formula, space group, case, theory, E_vac − E_VBM [eV]
Ag2 Al2 Se1 Te3(110) surface, "C2, No. 5", "top layer Ag, then Te, from the bulk band edges", HSE06 hybrid DFT, 5.7